Calculated properties

Np2AsON (space group P3m1) by r²SCAN → solar-weighted absorptance of an optically thick sample 59 %, luminous transmittance T_lum for a 10 nm thin film 36 %, hyperbolic spectral bandwidth Δ(ħω) 0.00 eV, average interband dielectric loss factor ε″ over the 800–2500 nm band 13
CuNi2Fe3(PO4)6 (space group R3) by HSE → largest sphere-integrated Fe moment magnitude 3.95 μB, largest sphere-integrated Ni moment magnitude 1.75 μB, largest sphere-integrated Cu moment magnitude 1.18 μB, largest sphere-integrated O moment magnitude 0.18 μB
SrMg2Ga2 (space group I4/mmm) by r²SCAN → density of states at the Fermi level 0.42 per eV per atom
NaSm3GeS7 (space group P63) by r²SCAN → stiffness matrix element C11 117 GPa, stiffness matrix element C12 37.9 GPa, stiffness matrix element C13 54.3 GPa, stiffness matrix element C33 86.9 GPa, stiffness matrix element C44 44.4 GPa
yttrium tetraboride (space group P4/mbm), tantalum on the yttrium site, 1 in 8 by GGA-PBEsol → average DOS within approximately ±0.4 eV of the Fermi level 0.131 states/eV per atom
skippenite (Bi2TeSe2) (space group R-3m), electrons by r2SCAN + SOC (remark: The undoped crystal's own electrons and holes change the coefficient by 10 μV/K or more up to 10¹⁸ per cm³ at 300 K, up to 10¹⁹ at 600 K and up to 10²⁰ at 900 K, and the second set's often at heavier doping and lower temperature too. Those values hang on the gap, and on giving electrons and holes the same relaxation time. r2SCAN usually makes a gap too narrow. HSE06 gives these bands a gap of 0.19 eV) → Seebeck coefficient at 900 K and a carrier concentration of 1e+20 cm⁻³ -117 μV/K
type-II clathrate germanium (space group Fd-3m), lattice vacancy, site 8a at 0.12 0.12 0.12, in the growth that favours it most by r2SCAN with HSE06 band edges (remark: In silicon so small a cell misses the pairing of the vacancy's bonds, so +1 comes out stable, which it isn't, and in r2SCAN the levels were 0.4 eV off) → ΔE_f(q = +2) with the Fermi energy at the VBM 2.40 eV, ΔE_f(q = +1) with the Fermi energy at the VBM 2.81 eV, ΔE_f(q = 0) with the Fermi energy at the VBM 3.30 eV, ΔE_f(q = -1) with the Fermi energy at the VBM 4.61 eV, ΔE_f(q = -2) with the Fermi energy at the VBM 6.13 eV
Pd14PtZn (space group P4/mmm) by r²SCAN → net spin moment 0.32 μB/atom